orthorhombic YBiCl6 (Amm2, no. 38) by r2SCAN+rVV10 → conventional cell volume 389.1 Å³, number of formula units Z 2
trigonal Y3SbSe2 (P-3m1, no. 164) by r2SCAN+rVV10 → unit cell volume 153.2 Å³, number of atoms in the cell 6
tetragonal Sr2Rh4SnSb3 (P-4m2, no. 115) by r2SCAN → conventional cell volume 220.2 Å³, number of formula units Z 1, volume per atom 22.02 Å³
tetragonal Ni5SnSb (P4/mmm, no. 123) by vdW-DF3-opt1 → unit-cell volume (Z = 1) 96.84 Å³
tetragonal AgScS2 (P-4m2, no. 115) by PBEsol → unit cell volume 92.56 Å³, number of formula units Z 1
orthorhombic ordered Mg2RuAl0.25In0.75 (Imm2, no. 44) by PBEsol → volume of the conventional unit cell (32 atoms) 597.2 Å³
cubic Mn8Pd15Ge8F (F-43m, no. 216) by r2SCAN → unit cell volume 1897 Å³, number of formula units Z 4
trigonal SrAg2S2 (P-3m1, no. 164) by PET-MAD-S 1.6 (machine-learned potential) → unit cell volume 112.1 Å³, number of atoms in the cell 5
monoclinic GaAlP2 (C2/m, no. 12) by PET-OMAD-S+D3(BJ) (machine-learned potential) → volume of the unit cell 318.7 Å³, number of formula units Z 4
rhombohedral ordered GeS0.5Se0.25Te0.25 (R3m, no. 160) by r2SCAN → cell volume (hexagonal axes) 561.8 Å³, number of atoms in the cell 24
orthorhombic ordered Ba0.5Sr0.5Zr0.5Ti0.5O3 (Pmmm, no. 47) by MACE-MPA-0+D3(BJ) (machine-learned potential) → cell volume (10 atoms) 136.1 Å³
HgS (C2/c) by r2SCAN+rVV10 → volume of the conventional unit cell 194.6 Å³, number of formula units Z 4
tetragonal Ba2Sb (I4/mmm, no. 139) by PBEsol → cell volume V (Z = 4) 491.9 Å³
tetragonal Nb2CoPt (P4/mmm, no. 123) by r2SCAN → conventional cell volume 61.56 Å³, number of atoms in the cell 4, volume per atom 15.39 Å³
Sn3Zn2CdS3Se3 (Cm) by HSE06 → conventional cell volume 659.6 Å³, number of formula units Z 2
Sn2Ge9Si (P3m1) by HISS → cell volume 288.7 Å³, number of formula units Z 1
V12IrRh3 (Fm-3) by PBEsol → unit-cell volume 842.4 Å³, number of formula units Z 4
tetragonal TiRu2Pt2Al3 (P4mm, no. 99) by r2SCAN-L → unit cell volume 114.0 Å³, number of atoms in the cell 8
Mg3In (I4/mmm) by r2SCAN → cell volume (Z = 2) 179.0 Å³
trigonal RuRh7Pt4 (P-3m1, no. 164) by r2SCAN → conventional cell volume 171.0 Å³, number of formula units Z 1
trigonal Al3As3Si3SeS2 (P31m, no. 157) by rev-vdW-DF2 → volume of the conventional unit cell (12 atoms) 279.1 Å³
tetragonal Sc3Ag2Hg (P4/mmm, no. 123) by PBEsol → unit cell volume (6 atoms) 119.1 Å³
trigonal GeSi2 (P3m1, no. 156) by PET-MAD-S 1.6 (machine-learned potential) → unit cell volume 125.8 Å³, number of formula units Z 2, volume per atom 20.97 Å³
cubic Ba2AlNbO6 (Fm-3m, no. 225) by PBEsol → volume of the unit cell 504.3 Å³, number of formula units Z 4